Simulation summary

When SrHf2S4 (Cmcm) is calculated with DFT (r2SCAN), the electrons per atom (filled shells, Hf 5d) is 2.9, the electrons per atom (filled shells, S 3p) is 4.8 and the band centre from the Fermi level (filled shells, S 3p) is -4.93 eV.
We ran DFT (r2SCAN) on tetragonal La6Co13Sn (I4/mcm, tetragonal) and found that its electrons per atom (filled shells, Sn 5s) is 1.3, its band centre from the Fermi level (filled shells, Sn 5s) is -7.15 eV, its electrons per atom (filled shells, Sn 5p) is 3.0 and its band centre from the Fermi level (filled shells, Sn 5p) is -1.72 eV.
When rhombohedral Sc4Zn3Sn (R-3m, rhombohedral) is calculated with DFT (r2SCAN), the electrons per atom (filled shells, Sc 3d) is 2.1, the band centre from the Fermi level (filled shells, Sc 3d) is -1.65 eV, the electrons per atom (filled shells, Zn 3d) is 9.9, the band centre from the Fermi level (filled shells, Zn 3d) is -7.35 eV, the electrons per atom (filled shells, Sn 5s) is 1.4 and the band centre from the Fermi level (filled shells, Sn 5s) is -8.11 eV.
When monoclinic K3IBrCl (P21/m, monoclinic) is calculated with r2SCAN+rVV10, the electrons per atom (filled shells, K 3p) is 6.0, the band centre from the valence band top (filled shells, K 3p) is -11.99 eV, the electrons per atom (filled shells, I 5p) is 5.7, the band centre from the valence band top (filled shells, I 5p) is -0.54 eV, the electrons per atom (filled shells, Br 4p) is 5.8 and the band centre from the valence band top (filled shells, Br 4p) is -1.05 eV.